Task: estimate the r2SCAN+rVV10 result for the lithium thallium bromide Li2TlBr3 (P-4m2).
Answer: NN Li–Br separation 2.50 angstrom and NN Tl–Br separation 3.43 angstrom

Q: What does DFT (r2SCAN) give for IrAgZn2 (P4/mmm)?
A: The NN Ag–Zn separation is 2.65 angstrom and the NN Ir–Zn separation is 2.65 angstrom.

Q: What does r2SCAN+rVV10 give for YICl2 (C2/m)?
A: The NN Y–Cl separation is 2.64 angstrom and the NN Y–I separation is 3.02 angstrom.

Q: What does DFT (r2SCAN) give for the scandium palladium germanide ScPd2Ge3 (I4/mmm)?
A: The NN Pd–Ge separation is 2.38 angstrom and the NN Sc–Ge separation is 3.01 angstrom.

Task: estimate the r2SCAN+rVV10 result for the bismuth tin telluride BiSnTe2 (Cmcm).
Answer: NN Sn–Te separation 3.03 angstrom and NN Bi–Te separation 3.19 angstrom

Q: What does DFT (r2SCAN) give for HfNbMn intermetallic (Imma)?
A: The nearest-neighbour spacing d(Mn–Mn) is 2.62 angstrom, the nearest-neighbour spacing d(Nb–Nb) is 2.67 angstrom and the NN Hf–Nb separation is 3.09 angstrom.

Task: estimate the DFT (r2SCAN) result for La2CoGe2 (C2/m).
Answer: NN Co–Ge separation 2.44 angstrom and NN La–Ge separation 3.05 angstrom

Q: What does r2SCAN+U+rVV10 give for the silver iron bromide AgFeBr5 (C2/c)?
A: The NN Fe–Br separation is 2.32 angstrom and the NN Ag–Br separation is 2.60 angstrom.

Task: estimate the DFT (r2SCAN) result for the lithium silver chloride Li2Ag2Cl5 (Ima2).
Answer: NN Li–Cl separation 2.35 angstrom and NN Ag–Cl separation 2.51 angstrom

Task: estimate the DFT (r2SCAN) result for LaInF6 (Fm-3m).
Answer: NN In–F separation 2.08 angstrom and NN La–F separation 2.33 angstrom

Q: What does DFT (r2SCAN) give for ordered Ta1.5Nb0.5W (P4/mmm)?
A: The NN Ta–W separation is 2.78 angstrom and the NN Ta–Nb separation is 2.87 angstrom.

Task: estimate the DFT (r2SCAN) result for LaMgPt2Al2 (P-3m1).
Answer: NN Pt–Al separation 2.54 angstrom, NN Mg–Al separation 2.82 angstrom and NN La–Pt separation 3.31 angstrom

Q: What does DFT (r2SCAN) give for Sr2Cu2NpS5 (C2/m)?
A: The NN Cu–S separation is 2.30 angstrom, the NN Np–S separation is 2.67 angstrom and the NN Sr–S separation is 2.96 angstrom.

Task: estimate the DFT (r2SCAN) result for the strontium silver germanide SrAgGe2 (P21/m).
Answer: nearest-neighbour spacing d(Ge–Ge) 2.49 angstrom, NN Ag–Ge separation 2.60 angstrom and NN Sr–Ge separation 3.28 angstrom

Task: estimate the DFT (r2SCAN) result for Y3ScSi2C (Immm).
Answer: NN Sc–C separation 2.21 angstrom, NN Y–C separation 2.31 angstrom and NN Y–Si separation 2.98 angstrom

Task: estimate the r2SCAN+rVV10 result for Na3PrTb2Te6 (C2/m).
Answer: NN Tb–Te separation 3.10 angstrom, NN Na–Te separation 3.17 angstrom and NN Pr–Te separation 3.18 angstrom